Calculated properties

When Cs2Ag2GeS4 (Fddd) is calculated with r²SCAN+rVV10, the cell volume (72 atoms) is 2250 Å³.
When Ga2AlInAsSb3 (Cm) is calculated with vdW-DF-cx, the cell volume V (16 atoms) is 471.5 Å³ and the volume per atom is 29.47 Å³.
When CsSiTe2 (C2/m) is calculated with r²SCAN, the cell volume (16 atoms) is 676.6 Å³.
When GaSb2 (Pa-3) is calculated with r²SCAN, the unit cell volume (12 atoms) is 318.1 Å³.
When Rb2SrCaAsP (Pm) is calculated with PBEsol, the cell volume (12 atoms) is 422.1 Å³.
We ran r²SCAN+rVV10 on YThAs2 (I4_1/amd) and found that its unit cell volume (Z = 4) is 412.8 Å³ and its volume per atom is 25.80 Å³.
We ran r²SCAN+SOC on Mg3Cu2In (P4/mmm) and found that its unit-cell volume is 106.0 Å³ and its number of atoms in the cell is 6.
We ran MACE-MPA-0 (machine-learned potential) on Pb4Sn2STe5 (P3m1) and found that its conventional cell volume is 398.1 Å³, its number of formula units Z is 1 and its volume per atom is 33.17 Å³.
When La4AsSe3 (R-3m) is calculated with PBEsol, the unit-cell volume (hexagonal axes, Z = 3) is 662.1 Å³ and the volume per atom is 27.59 Å³.
We ran vdW-DF3-opt1 on Ba5Bi2OTe (P4/mmm) and found that its volume of the conventional unit cell (Z = 1) is 341.4 Å³.
When HgZn2S3 (Cm) is calculated with r²SCAN+D4, the unit cell volume is 255.6 Å³, the number of atoms in the cell is 12 and the volume per atom is 21.30 Å³.
When Pd4ZnAg2 (Immm) is calculated with HSE06, the conventional cell volume (Z = 2) is 217.8 Å³.
We ran r²SCAN+D3(BJ) on A15 V3Au and found that its cell volume V (Z = 2) is 111.4 Å³.
We ran r²SCAN on VCrGaC (P-3m1) and found that its volume of the unit cell is 90.85 Å³, its number of atoms in the cell is 8 and its volume per atom is 11.36 Å³.
We ran PBEsol on scandium orthoaluminate perovskite and found that its volume of the conventional unit cell is 185.4 Å³ and its number of atoms in the cell is 20.
We ran r²SCAN on alpha-VIr and found that its unit cell volume (Z = 4) is 108.8 Å³.
When LiRh2Ga (Fm-3m) is calculated with r²SCAN, the unit-cell volume is 204.5 Å³ and the number of atoms in the cell is 16.
When Sc4NiPt6Ga6 (Im-3m) is calculated with r²SCAN, the volume of the unit cell is 547.4 Å³, the number of formula units Z is 2 and the volume per atom is 16.10 Å³.
We ran BEEF-vdW on Ba3Ta2O3S4 (P6_3) and found that its unit cell volume (Z = 2) is 575.4 Å³.
We ran r²SCAN+SOC on Nb4Ti3Mo2 (P-3m1) and found that its unit cell volume (9 atoms) is 153.1 Å³.
We ran PBE on Cd2HgTe3 (F222) and found that its cell volume (Z = 4) is 874.7 Å³ and its volume per atom is 36.45 Å³.
When CdZn2Se2Te (P3m1) is calculated with PBEsol, the unit cell volume (Z = 1) is 156.3 Å³.
When Zr2Se3S (Cm) is calculated with PET-OMAD-S+D3(BJ) (machine-learned potential), the unit-cell volume is 265.4 Å³ and the number of formula units Z is 2.
We ran PBE on Ba2InNbO6 (P4/mmm) and found that its volume of the conventional unit cell is 148.1 Å³ and its number of atoms in the cell is 10.
We ran r²SCAN+rVV10 on Rb2HfSI4 (P4/mmm) and found that its unit-cell volume is 325.2 Å³, its number of atoms in the cell is 8 and its volume per atom is 40.65 Å³.
We ran r²SCAN+U on NaMnCl4 (Fdd2) and found that its volume of the conventional unit cell (48 atoms) is 1166 Å³.
We ran r²SCAN on ZrTi2S6 (P-31m) and found that its volume of the conventional unit cell is 193.5 Å³ and its number of atoms in the cell is 9.
We ran EAM (force field) on Fe2PtNi4 (Imm2) and found that its unit-cell volume (14 atoms) is 160.2 Å³.
We ran r²SCAN on Pb3ZrTi2O9 (Pmm2) and found that its unit-cell volume is 203.4 Å³ and its number of atoms in the cell is 15.
We ran MS-PBEl on CsTaBr6 (cesium hexabromotantalate(V)) (R-3) and found that its unit cell volume (hexagonal axes) is 1106 Å³ and its number of atoms in the cell is 24.
When RbCuO2 (Cmcm) is calculated with r²SCAN, the unit cell volume (Z = 4) is 310.9 Å³.
When Pb2HfGeO6 (R3) is calculated with r²SCAN+rVV10, the cell volume V (hexagonal axes) is 471.6 Å³ and the number of formula units Z is 3.